Sc6Ru7Al16 (No. 225) was studied in r²SCAN, where its isochoric heat capacity (50 K) equals 104 J/(mol K), its isochoric heat capacity (100 K) equals 328 J/(mol K), its isochoric heat capacity (200 K) equals 566 J/(mol K), its isochoric heat capacity (298 K) equals 644 J/(mol K), its isochoric heat capacity (600 K) equals 702 J/(mol K) and its isochoric heat capacity (1000 K) equals 716 J/(mol K). Within r²SCAN, Zr6Pt7Al16 (No. 225) is found to have an isochoric heat capacity (50 K) of 148 J/(mol K), an isochoric heat capacity (100 K) of 362 J/(mol K), an isochoric heat capacity (200 K) of 574 J/(mol K), an isochoric heat capacity (298 K) of 647 J/(mol K), an isochoric heat capacity (600 K) of 702 J/(mol K) and an isochoric heat capacity (1000 K) of 716 J/(mol K). Within r²SCAN, wurtz-stannite Li2CdGeO4 is found to have an isochoric heat capacity (50 K) of 23.2 J/(mol K), an isochoric heat capacity (100 K) of 55.2 J/(mol K), an isochoric heat capacity (200 K) of 112.8 J/(mol K), an isochoric heat capacity (298 K) of 147.2 J/(mol K), an isochoric heat capacity (600 K) of 183.2 J/(mol K) and an isochoric heat capacity (1000 K) of 193.6 J/(mol K). Within r²SCAN, MgInAlS4 (No. 82) is found to have an isochoric heat capacity (50 K) of 37.8 J/(mol K), an isochoric heat capacity (100 K) of 80.5 J/(mol K), an isochoric heat capacity (200 K) of 132.3 J/(mol K), an isochoric heat capacity (298 K) of 151.9 J/(mol K), an isochoric heat capacity (600 K) of 168.7 J/(mol K) and an isochoric heat capacity (1000 K) of 172.2 J/(mol K). Na2AlSi3O8(OH) (P-1) was studied in r²SCAN, where its isochoric heat capacity (50 K) equals 38 J/(mol K), its isochoric heat capacity (100 K) equals 104 J/(mol K), its isochoric heat capacity (200 K) equals 194 J/(mol K), its isochoric heat capacity (298 K) equals 250 J/(mol K), its isochoric heat capacity (600 K) equals 334 J/(mol K) and its isochoric heat capacity (1000 K) equals 371 J/(mol K). Within r2SCAN+rVV10, Cu2ZnSnTe3Se (No. 8) is found to have an isochoric heat capacity (50 K) of 84.0 J/(mol K), an isochoric heat capacity (100 K) of 148.0 J/(mol K), an isochoric heat capacity (200 K) of 184.0 J/(mol K), an isochoric heat capacity (298 K) of 192.0 J/(mol K), an isochoric heat capacity (600 K) of 197.6 J/(mol K) and an isochoric heat capacity (1000 K) of 199.2 J/(mol K). Heusler Cu2ZrAl (No. 225) was studied in r²SCAN, where its isochoric heat capacity (50 K) equals 27.2 J/(mol K), its isochoric heat capacity (100 K) equals 60.8 J/(mol K), its isochoric heat capacity (200 K) equals 86.4 J/(mol K), its isochoric heat capacity (298 K) equals 93.2 J/(mol K), its isochoric heat capacity (600 K) equals 98.0 J/(mol K) and its isochoric heat capacity (1000 K) equals 99.2 J/(mol K). Within r2SCAN+rVV10, Er(OH)2Cl (No. 11) is found to have an isochoric heat capacity (50 K) of 18.0 J/(mol K), an isochoric heat capacity (100 K) of 43.8 J/(mol K), an isochoric heat capacity (200 K) of 78.6 J/(mol K), an isochoric heat capacity (298 K) of 98.4 J/(mol K), an isochoric heat capacity (600 K) of 121.8 J/(mol K) and an isochoric heat capacity (1000 K) of 130.8 J/(mol K). Within r²SCAN, NdTeF (No. 129) is found to have an isochoric heat capacity (50 K) of 26.4 J/(mol K), an isochoric heat capacity (100 K) of 51.6 J/(mol K), an isochoric heat capacity (200 K) of 67.2 J/(mol K), an isochoric heat capacity (298 K) of 71.1 J/(mol K), an isochoric heat capacity (600 K) of 73.8 J/(mol K) and an isochoric heat capacity (1000 K) of 74.4 J/(mol K). Within r2SCAN+rVV10, NdBr3 (No. 63) is found to have an isochoric heat capacity (50 K) of 46.8 J/(mol K), an isochoric heat capacity (100 K) of 79.2 J/(mol K), an isochoric heat capacity (200 K) of 94.0 J/(mol K), an isochoric heat capacity (298 K) of 97.2 J/(mol K), an isochoric heat capacity (600 K) of 99.2 J/(mol K) and an isochoric heat capacity (1000 K) of 99.6 J/(mol K). In experiments on it, the heat capacity is 99.1 J/(mol K) (298.15 K). Mo3B2 (No. 127) was studied in r²SCAN, where its isochoric heat capacity (50 K) equals 11.0 J/(mol K), its isochoric heat capacity (100 K) equals 42.0 J/(mol K), its isochoric heat capacity (200 K) equals 80.0 J/(mol K), its isochoric heat capacity (298 K) equals 99.0 J/(mol K), its isochoric heat capacity (600 K) equals 117.0 J/(mol K) and its isochoric heat capacity (1000 K) equals 122.0 J/(mol K). Within r²SCAN, AlN (No. 160) is found to have an isochoric heat capacity (50 K) of 0.8 J/(mol K), an isochoric heat capacity (100 K) of 5.4 J/(mol K), an isochoric heat capacity (200 K) of 19.0 J/(mol K), an isochoric heat capacity (298 K) of 29.6 J/(mol K), an isochoric heat capacity (600 K) of 43.0 J/(mol K) and an isochoric heat capacity (1000 K) of 47.2 J/(mol K). Experiment gives AlN (P63mc) a heat capacity of 30.1 J/(mol K) (298 K). Heusler ScNi2Sn (No. 225) was studied in r²SCAN, where its isochoric heat capacity (50 K) equals 31.6 J/(mol K), its isochoric heat capacity (100 K) equals 66.8 J/(mol K), its isochoric heat capacity (200 K) equals 89.2 J/(mol K), its isochoric heat capacity (298 K) equals 94.8 J/(mol K), its isochoric heat capacity (600 K) equals 98.4 J/(mol K) and its isochoric heat capacity (1000 K) equals 99.2 J/(mol K). Within r2SCAN+rVV10, LaCuSe2 (No. 14) is found to have an isochoric heat capacity (50 K) of 44.0 J/(mol K), an isochoric heat capacity (100 K) of 75.2 J/(mol K), an isochoric heat capacity (200 K) of 92.4 J/(mol K), an isochoric heat capacity (298 K) of 96.4 J/(mol K), an isochoric heat capacity (600 K) of 98.8 J/(mol K) and an isochoric heat capacity (1000 K) of 99.6 J/(mol K). Within r²SCAN, LuTiO3Cl (C2/m) is found to have an isochoric heat capacity (50 K) of 22.2 J/(mol K), an isochoric heat capacity (100 K) of 55.2 J/(mol K), an isochoric heat capacity (200 K) of 97.2 J/(mol K), an isochoric heat capacity (298 K) of 118.8 J/(mol K), an isochoric heat capacity (600 K) of 139.8 J/(mol K) and an isochoric heat capacity (1000 K) of 145.8 J/(mol K). Within r²SCAN, LaCrGe3 (No. 194) is found to have an isochoric heat capacity (50 K) of 38.5 J/(mol K), an isochoric heat capacity (100 K) of 83.5 J/(mol K), an isochoric heat capacity (200 K) of 111.5 J/(mol K), an isochoric heat capacity (298 K) of 118.5 J/(mol K), an isochoric heat capacity (600 K) of 123.0 J/(mol K) and an isochoric heat capacity (1000 K) of 124.0 J/(mol K).